First-principles data

## C<sub>16</sub>H<sub>14</sub>N<sub>4</sub> in P2<sub>1</sub>/c
r²SCAN+rVV10 results
unit cell volume (68 atoms): 633.1 Å³

## Mo4S5SeTe2 in Cm
DFT (LDA) results
unit cell volume: 466.6 Å³
number of atoms in the cell: 24
volume per atom: 19.44 Å³

## CuIn<sub>2</sub> in C2/m
PET-MAD-S 1.6 (machine-learned potential) results
unit cell volume (Z = 2): 123.3 Å³

## Ta<sub>2</sub>Au in C2/m
HISS results
unit cell volume (Z = 4): 212.3 Å³

## CsCaIBr2 in I4/mcm
r²SCAN0 results
unit cell volume (Z = 4): 789.0 Å³

## LiMnSb in P4/nmm
r²SCAN+rVV10 results
unit cell volume: 123.4 Å³
number of atoms in the cell: 6

## NaCl-type scandium monosulfide
DFT (r2SCAN) results
unit cell volume: 141.4 Å³
number of atoms in the cell: 8

## In<sub>4</sub>P<sub>3</sub>As in R3m
PET-OMat-S (machine-learned potential) results
unit cell volume (hexagonal axes): 653.3 Å³
number of formula units Z: 3